{"compound": "tetragonal BeZnSn₂As₄", "space_group": "I4̄", "method": "Boltzmann equation in r2SCAN", "ratio of maximum to minimum directional lattice thermal conductivity at 300 K from the Boltzmann transport equation with the r2SCAN functional": 1.16, "r2SCAN BTE phonon thermal conductivity κ_ph in the direction of poorest heat conduction at 300 K [W m⁻¹ K⁻¹]": 16.63, "mean phonon Γ/ω (r2SCAN, 300 K) [%]": 0.4, "r2SCAN BTE lattice thermal conductivity at 300 K, averaged over x, y and z [W m⁻¹ K⁻¹]": 18.39}
{"compound": "rhombohedral Mg₂Al₃CrS₈", "space_group": "R3̄m", "method": "Boltzmann equation in r2SCAN", "remark": "without scattering by spins", "ratio of maximum to minimum directional lattice thermal conductivity at 300 K from the Boltzmann transport equation with the r2SCAN functional": 1.20, "r2SCAN BTE phonon thermal conductivity κ_ph in the direction of poorest heat conduction at 300 K [W m⁻¹ K⁻¹]": 11.52, "lattice thermal conductivity (κ_xx + κ_yy + κ_zz)/3 at 300 K in r2SCAN [W m⁻¹ K⁻¹]": 12.27}